crystal; symmetry; method; remark; result
CaMg₄Rh; Pmma; DFT-r2SCAN; -; "ΔE_hull 16 meV per atom; atomisation energy per atom 2.66 eV atom⁻¹; total density of states (TDOS) at E_F 0.54 per eV per atom; Sommerfeld constant without mass enhancement 7.62 mJ/(mol K²); density 2.89 g/cc"
Pd₅Ag₂Au₄; P-1; DFT-r2SCAN; -; "ΔE_hull 0.0 meV per atom; atomisation energy per atom 3.74 eV atom⁻¹; total density of states (TDOS) at E_F 0.33 per eV per atom; Sommerfeld constant without mass enhancement 8.7 mJ/(mol K²); density 14.29 g/cc; ΔH_f (incl. SOC) -0.119 eV atom⁻¹"
CoRuIr4; Cmc21; DFT-r2SCAN; -; "ΔE_hull 56 meV per atom; atomisation energy per atom 6.56 eV atom⁻¹; total density of states (TDOS) at E_F 0.86 per eV per atom; Sommerfeld constant without mass enhancement 12.12 mJ/(mol K²); density 18.89 g/cc; ΔH_f (incl. SOC) 0.015 eV atom⁻¹"
Ba₄LuPt₃O₁₂; C2/m; DFT-r2SCAN; -; "ΔE_hull 5 meV per atom; atomisation energy per atom 5.30 eV atom⁻¹; total density of states (TDOS) at E_F 0.40 per eV per atom; Sommerfeld constant without mass enhancement 18.8 mJ/(mol K²); density 8.37 g/cc; ΔH_f (incl. SOC) -2.140 eV atom⁻¹"
BaIrSn₃; I4mm; DFT-r2SCAN; -; "ΔE_hull 0.0 meV per atom; atomisation energy per atom 4.37 eV atom⁻¹; total density of states (TDOS) at E_F 0.35 per eV per atom; Sommerfeld constant without mass enhancement 4.10 mJ/(mol K²); density 8.54 g/cc; ΔH_f (incl. SOC) -0.575 eV atom⁻¹"
SrPd₂SnSi; P4/nmm; DFT-r2SCAN; -; "ΔE_hull 0.0 meV per atom; atomisation energy per atom 4.35 eV atom⁻¹; total density of states (TDOS) at E_F 0.47 per eV per atom; Sommerfeld constant without mass enhancement 5.50 mJ/(mol K²); density 7.20 g/cc; ΔH_f (incl. SOC) -0.758 eV atom⁻¹"
Y₂Co₂In₂C; C2/m; DFT-r2SCAN; -; "ΔE_hull 114 meV per atom; atomisation energy per atom 4.62 eV atom⁻¹; total density of states (TDOS) at E_F 0.46 per eV per atom; Sommerfeld constant without mass enhancement 7.63 mJ/(mol K²); density 6.72 g/cc"
Ce3AlC; Pm-3m; DFT-r2SCAN; -; "ΔE_hull 0.0 meV per atom; atomisation energy per atom 4.96 eV atom⁻¹; total density of states (TDOS) at E_F 0.82 per eV per atom; Sommerfeld constant without mass enhancement 9.60 mJ/(mol K²); density 6.15 g/cc"
MgZnIn₂; R3m; DFT-r2SCAN; -; "ΔE_hull 120 meV per atom; atomisation energy per atom 1.98 eV atom⁻¹; total density of states (TDOS) at E_F 0.32 per eV per atom; Sommerfeld constant without mass enhancement 3.04 mJ/(mol K²); density 6.00 g/cc"
Rh₄GeSb₃; Pm; DFT-r2SCAN; -; "ΔE_hull 11 meV per atom; atomisation energy per atom 4.70 eV atom⁻¹; total density of states (TDOS) at E_F 0.38 per eV per atom; Sommerfeld constant without mass enhancement 7.20 mJ/(mol K²); density 9.93 g/cc; ΔH_f (incl. SOC) -0.528 eV atom⁻¹"
AgHgBr₄; C2/m; r²SCAN+rVV10; -; "ΔE_hull 32 meV per atom; atomisation energy per atom 2.03 eV atom⁻¹; total density of states (TDOS) at E_F 0.38 per eV per atom; Sommerfeld constant without mass enhancement 5.34 mJ/(mol K²); density 6.10 g/cc; ΔH_f (incl. SOC) -0.390 eV atom⁻¹"
Mg2Pd3Sb; P-3m1; DFT-r2SCAN; -; "ΔE_hull 15 meV per atom; atomisation energy per atom 3.70 eV atom⁻¹; total density of states (TDOS) at E_F 0.34 per eV per atom; Sommerfeld constant without mass enhancement 4.74 mJ/(mol K²); density 8.18 g/cc; ΔH_f (incl. SOC) -0.644 eV atom⁻¹"
Mo₄GaSiC₂; P-6m2; DFT-r2SCAN; -; "ΔE_hull 120 meV per atom; atomisation energy per atom 5.78 eV atom⁻¹; total density of states (TDOS) at E_F 0.51 per eV per atom; Sommerfeld constant without mass enhancement 9.68 mJ/(mol K²); density 8.04 g/cc"
Ba2Au2Al6Ge3; I4mm; DFT-r2SCAN; -; "ΔE_hull 15 meV per atom; atomisation energy per atom 3.91 eV atom⁻¹; total density of states (TDOS) at E_F 0.22 per eV per atom; Sommerfeld constant without mass enhancement 6.8 mJ/(mol K²); density 6.08 g/cc; ΔH_f (incl. SOC) -0.537 eV atom⁻¹"
Sr17Ca12; I-43m; DFT-r2SCAN; -; "ΔE_hull 31 meV per atom; atomisation energy per atom 1.89 eV atom⁻¹; total density of states (TDOS) at E_F 0.92 per eV per atom; Sommerfeld constant without mass enhancement 63.2 mJ/(mol K²); density 2.18 g/cc"
Y4GaAl; C2/c; DFT-r2SCAN; -; "ΔE_hull 85 meV per atom; atomisation energy per atom 4.18 eV atom⁻¹; total density of states (TDOS) at E_F 0.84 per eV per atom; Sommerfeld constant without mass enhancement 11.82 mJ/(mol K²); density 4.47 g/cc"
La₁₅FeGe₉; P6₃mc; DFT-r2SCAN; -; "ΔE_hull 92 meV per atom; atomisation energy per atom 4.67 eV atom⁻¹; total density of states (TDOS) at E_F 0.66 per eV per atom; Sommerfeld constant without mass enhancement 38.8 mJ/(mol K²); density 6.22 g/cc"
BaMgIn; Pnma; DFT-r2SCAN; -; "ΔE_hull 25 meV per atom; atomisation energy per atom 2.46 eV atom⁻¹; total density of states (TDOS) at E_F 0.97 per eV per atom; Sommerfeld constant without mass enhancement 6.90 mJ/(mol K²); density 4.57 g/cc"
Ba2PtGa3; Pmm2; DFT-r2SCAN; -; "ΔE_hull 70 meV per atom; atomisation energy per atom 3.72 eV atom⁻¹; total density of states (TDOS) at E_F 0.45 per eV per atom; Sommerfeld constant without mass enhancement 6.30 mJ/(mol K²); density 6.79 g/cc; ΔH_f (incl. SOC) -0.667 eV atom⁻¹"
Mg₂Au₉; C2/m; DFT-r2SCAN; -; "ΔE_hull 0.0 meV per atom; atomisation energy per atom 3.42 eV atom⁻¹; total density of states (TDOS) at E_F 0.25 per eV per atom; Sommerfeld constant without mass enhancement 6.4 mJ/(mol K²); density 15.84 g/cc; ΔH_f (incl. SOC) -0.308 eV atom⁻¹"
La₂FeC₄; Ibam; DFT-r2SCAN; -; "ΔE_hull 60 meV per atom; atomisation energy per atom 6.36 eV atom⁻¹; total density of states (TDOS) at E_F 0.39 per eV per atom; Sommerfeld constant without mass enhancement 6.44 mJ/(mol K²); density 5.93 g/cc"
Y2FeNi9; Cmmm; DFT-r2SCAN; -; "ΔE_hull 4 meV per atom; atomisation energy per atom 4.85 eV atom⁻¹; total density of states (TDOS) at E_F 0.68 per eV per atom; Sommerfeld constant without mass enhancement 19.3 mJ/(mol K²); density 7.85 g/cc"
Mg₃Al; I4/mmm; DFT-r2SCAN; -; "ΔE_hull 34 meV per atom; atomisation energy per atom 2.16 eV atom⁻¹; total density of states (TDOS) at E_F 0.38 per eV per atom; Sommerfeld constant without mass enhancement 3.60 mJ/(mol K²); density 2.00 g/cc"
CaBe2Ge2-type HoIr₂Si₂; -; DFT-r2SCAN; 4f levels left out; "ΔE_hull 29 meV per atom; total density of states (TDOS) at E_F 0.43 per eV per atom; Sommerfeld constant without mass enhancement 5.00 mJ/(mol K²); density 12.24 g/cc; ΔH_f (incl. SOC) -1.145 eV atom⁻¹"